Simulation summary

At the r²SCAN+rVV10 level, CaHg2Cd2O4(OH)Cl (C2/m) shows a K0 of 33 GPa.

According to r²SCAN+rVV10 and PBEsol+U, Mg3MnTe4 (P-4m2) (remark: signs depend on the cell's orientation) has a piezoelectric charge constant (d15) of -7.3 pC/N and a piezoelectric charge constant (d31) of -3.2 pC/N.

According to r²SCAN+U+rVV10, Co3CrO8 (C2/m) has a shear modulus G of 40.1 GPa, a modulus of elasticity in tension of 103 GPa, a negative ratio of transverse to axial strain of 0.28, a mass density of 4.90 g/cm³, a bulk modulus B of 47.7 GPa and an A^U of 11.

According to r2SCAN, La4SnSi (P21/m) has a total spin moment M_spin with spin–orbit coupling (SOC) of 1.26 μB per formula unit.

At the HSE06 level, ZnNiF4 (C2/c) shows a largest absolute integrated magnetization in any Ni atomic sphere of 1.77 Bohr magnetons.

According to r²SCAN+rVV10 shifted to the HSE06 gap, C16H34Cu2N8O2PtS4 (P-1) has a long-wavelength limit of the optical refractive index n∞ of 1.78, an electronic part of the relative permittivity (εel) of 3.18, a n(589 nm) of 1.83, a long-wavelength Δn of 0.195, a Δn(589 nm) of 0.220 and a νd of 24.

At the HSE06 + spin-orbit coupling level, hole transport in SrYCuTe2Se (Cmcm) shows an absolute Seebeck coefficient S(T = 600 K) at doping level N = 1e+18 cm⁻³ of 528 μV/K, an absolute Seebeck coefficient S(T = 600 K) at doping level N = 1e+19 cm⁻³ of 336 μV/K, an absolute Seebeck coefficient S(T = 600 K) at doping level N = 1e+20 cm⁻³ of 173 μV/K and an absolute Seebeck coefficient S(T = 600 K) at doping level N = 1e+21 cm⁻³ of 53 μV/K.

According to PET-OMAD-S (machine-learned potential), Zn2AsN3 (Cmc21) has a wavenumber of the lowest-lying optical phonon at the Brillouin zone centre (negative if imaginary) of 110.2 cm-1.

At the r²SCAN and r²SCAN+rVV10 level, NaSnN (P63mc) (remark: signs depend on the cell's orientation) shows a lattice-mediated part of the Pockels coefficient r51 of -0.16 pm/V, a lattice-mediated part of the Pockels coefficient r33 of 1.08 pm/V and a lattice-mediated part of the Pockels coefficient r13 of -0.61 pm/V.

At the r2SCAN level, SrPd6Al12 (R-3m) shows an absorption cross section per unit volume of a small sphere in water from 400 to 700 nm of 12 μm²/μm³ and an absorption cross section per unit volume of a small sphere in water from 700 to 1350 nm of 3.7 μm²/μm³.

According to r²SCAN+rVV10 shifted to the HSE06 gap, AlBr2Cl (Amm2) has a long-wavelength limit of the optical refractive index n∞ of 1.84, an electronic part of the relative permittivity (εel) of 3.38, a n(589 nm) of 1.87, a long-wavelength Δn of 0.060, a Δn(589 nm) of 0.064 and a νd of 39.

At the r²SCAN+rVV10 level, CmBr3·6H2O (P2/c) shows a site-projected magnetic moment of curium of 6.50 Bohr magnetons.

At the PBEsol level, Zn3CdO2S2 (C2) (+3% biaxial strain in the (001) plane, other dimensions held) (remark: doubtful) shows an average ε∞ of 6.562 and a direction-averaged n(0) of 2.562.

At the HSE06@PBE level, the (11-20) surface of AlGaN2 (P3m1) (7.9 Å film) shows a surface ionisation energy of 6.53 eV.

At the r²SCAN+rVV10 level, Rb2ZnSnBr6 (R-3) shows a magnitude of CQ(Zn) of 0.617 MHz, a Zn NQR frequency ν_NQR (highest line) of 0.185 MHz, a Vzz at the Sn nucleus of 1.05 ×10²¹ V/m², a η of the EFG at Sn of 0.00, a Vzz at the Br nucleus of 25.3 ×10²¹ V/m² and a η of the EFG at Br of 0.01.

According to r²SCAN shifted to the HSE06 gap, RaSr2In6O12 (P-6) has a n(E ⊥ c) at 589 nm of 2.03 and a refractive index n in the crystallographic c direction at λ = 589 nm of 2.07.

According to PET-MAD-S 1.6+D3(BJ) (machine-learned potential), CaNbOsGa (F-43m) has a wavenumber of the lowest-lying optical phonon at the Brillouin zone centre (negative if imaginary) of 149.2 cm-1.

According to r²SCAN with HSE06 band edges, an oxygen interstitial in lanthanum pyrosilicate (P1) (remark: further charges may be stable) has a ZPL of the conduction-band-to-defect transition (initial charge state 0) of 3.22 eV and a classical activation energy for non-radiative electron capture by a centre of charge 0 of 0.00 eV.

According to r²SCAN with HSE06 band edges, the hydrogen interstitial in MgGa4O7 (C2/c) has an E(+/-) - E_VBM of 4.17 eV and an E_CBM - E(+/-) of 0.34 eV.

According to HSE06 + spin-orbit coupling, mobile electrons in Sr3As4 (Fdd2) has an absolute Seebeck coefficient S(T = 600 K) at doping level N = 1e+18 cm⁻³ of -592 μV/K, an absolute Seebeck coefficient S(T = 600 K) at doping level N = 1e+19 cm⁻³ of -398 μV/K, an absolute Seebeck coefficient S(T = 600 K) at doping level N = 1e+20 cm⁻³ of -223 μV/K and an absolute Seebeck coefficient S(T = 600 K) at doping level N = 1e+21 cm⁻³ of -76 μV/K.

At the r2SCAN level, Al7BN8 (021) (Cm) (N termination above Al4N3, from the bulk band edges) shows a CBM depth below vacuum of 0.86 eV.

According to r2SCAN, MnSn6 (Cmcm) (at 3 GPa) has an a of 8.892 Å, a b lattice parameter of 6.628 Å, a cell length c of 11.49 Å, a mass density of 7.523 g/cm³, an average nearest-neighbour interatomic distance of 2.864 Å and a minimum distance from Mn to its nearest neighbors of 2.781 Å.

At the r²SCAN+rVV10 with HSE06 band edges level, a fluorine-for-sulfur substitution in orpiment (arsenious sulfide) (P21/c) (site 4e at 0.06 0.71 0.12, in the growth that favours it most) shows a formation energy (EF = Eg/2) of 1.19 eV.

According to r²SCAN+U, Fe3GaO6 (R3) has an E_f of -1.80 eV per atom.